YPdIn4 [Cmcm] | DFT-r2SCAN | volume 23.0 Å³ per atom
In2SeCl4 [I4/mmm] | DFT-PBEsol | hole mass (harmonic mean over directions) 0.377 m_e | shear modulus (Hill average) 6.09 GPa | Young's modulus (Hill average) 16.24 GPa | elastic constant C11 24.35 GPa | elastic constant C12 11.97 GPa
CuFeAsO6 [C2/c] | r2SCAN+U | highest phonon frequency 718 cm-1 | highest longitudinal phonon frequency at gamma 715 cm-1 | mean phonon frequency 413 cm-1 | Debye temperature of the mean phonon frequency 792 K | widest phonon gap 0 cm-1 | zero point energy 76.8 meV/atom
CuNiIO6 [P42nm] | DFT-r2SCAN | spin polarisation of current 100 %
SnON [C2/m] | r2SCAN+rVV10 | nearest neighbours (N–N) 1.10 Å | nearest neighbours (Sn–O) 2.13 Å
La4Si2Sb [I-42d] | r2SCAN+SOC | density of states within about 0.4 eV of the Fermi level 0.696 states/eV per atom
Co5Ir [Pmmn] | DFT-r2SCAN | energy of formation 0.01 eV per atom
NaLi2CuH4 [I-42m] | DFT-r2SCAN | energy of formation -0.29 eV per atom
K3TaS4 [Pnma] | r2SCAN+rVV10 and r2SCAN | strongest infrared line 418 cm-1 | strongest infrared line's intensity 404 km/mol | total infrared intensity 1597 km/mol | highest polar longitudinal frequency 455 cm-1
Zr2Ni3 [Fdd2] | DFT-r2SCAN | density 7.92 g/cm³ | energy above competing phases 54 meV/atom | cohesive energy 5.45 eV/atom | states at Fermi level 0.65 per eV per atom [lab value: Zr2Ni3 (amorphous): density = 7.81 g/cm³]
NdNiB5O10 [P21/c] | r2SCAN+U | mean Bader charge (Nd) 2.32 e | mean Bader charge (Ni) 1.40 e | mean Bader charge (B) 2.43 e | mean Bader charge (O) -1.59 e
Ba3Si2B6O16 [P-1], at 300 K | DFT-r2SCAN | lattice thermal conductivity (a) 4.5 W/(m K) | lattice thermal conductivity (b) 2.0 W/(m K) | lattice thermal conductivity (c) 4.0 W/(m K)
WOBr3 [C2/m], -2% uniaxial strain along [100] | r2SCAN+rVV10 | lowest optical phonon at the zone centre (negative if imaginary) 36.68 cm⁻¹
MgCdHg4S6 [Cm], +1.6% uniaxial strain along [100] | DFT-HSE06 | longest distance from S to its first shell of neighbours 2.580 Å | mean transverse strain -0.562 %
GaAl3As4 [P-43m] | r2SCAN shifted to the HSE06 gap | direct absorption at 589 nm 0.90 per μm | efficiency of an ideal solar cell 0.5 μm thick by direct absorption 16.2 %
RhAgZn2 [P4/mmm] | DFT-r2SCAN | mean Bader basin volume (Rh) 16.7 Å³ | mean Bader basin volume (Ag) 17.4 Å³ | mean Bader basin volume (Zn) 11.7 Å³